Simulation summary

Pt(100)/single-layer α-In2Se3 (octahedral In down) / r2SCAN+rVV10 (remark: the sheet didn't stay whole) / rigid work of separation: 2.906 J m⁻² / vertical distance between the monolayer and the surface: 2.039 Å / work function Φ of the contact: 5.801 eV / ΔE_vac on adding the sheet: -0.751 eV
CsTl2ClF2 (No. 11) / r2SCAN+rVV10 / electron effective mass along the b axis: 0.60 m_0 / effective mass of electrons in the [10−1] direction: 0.96 m_0 / electron mass 4° off the [101] direction: 2.2 m_0
chalcopyrite ZnGeP2, +0.5% (110) biaxial strain / HSE06 hybrid DFT / wavenumber of the lowest-lying optical phonon at the Brillouin zone centre (negative if imaginary): 100.5 cm⁻¹
TiCuAu (No. 107) / r2SCAN meta-GGA / ε2^inter(3 eV): 12 / ε2^inter(5 eV): 8.9
Li2Ti3O6 (Fdd2) / r2SCAN+U / maximum local magnetic moment: 0.64 μB / magnetization: 0.21 T / energy by which FM order is favored over the best competing order: 5 meV per magnetic atom
C8H8N2O4S2 (P-1) / HSE06 hybrid DFT / theoretical band gap Eg: 5.19 eV
Rb3Sm2AcTe6 (No. 12) / r2SCAN+rVV10 / electron effective mass along the b axis: 0.44 m_0 / me* at 6° from a: 0.46 m_0 / electron effective mass me* at 6° from the (001) normal: 0.71 m_0
ZnMn2TiO6 (No. 146), +1.5% (0001) biaxial strain, out-of-plane dimension fixed / GGA-PBEsol / hole conductivity effective mass (directional harmonic mean): 1.527 m_0 / highest spin magnetic moment among all atomic sites: 3.857 μB / strain energy: 6.073 meV atom⁻¹ / mean biaxial stress (tension positive): 6.387 GPa
BeSe (P42/mnm), +2% uniaxial strain along [001] / r2SCAN meta-GGA / theoretical band gap Eg: 3.36 eV; vs lab value: unstrained BeSe (adamantine, F-43m): band gap = 4.3 eV (300 K)
AgHg2InSe4 (No. 8) / r2SCAN+rVV10 / In 5p electron count per atom (filled states): 1.6 / Se 4p electron count per atom (filled states): 4.8 / centroid of the occupied Se 4p PDOS (EF = 0): -2.97 eV
RbPbPdF6 (No. 74) / r2SCAN meta-GGA / formation energy per atom: -2.23 eV atom⁻¹
FeWO3F2 (No. 63) / r2SCAN+U / electron DOS mass mde: 4.0 m_0 / NC (300 K): 2e+20 cm^-3 / ΔE to next CB (same spin): 0.00 eV / valence-band density-of-states effective mass: 28 m_0 / effective valence band density of states (300 K): 3.7e+21 cm^-3 / energy offset ΔE to the next same-spin valence band: 0.00 eV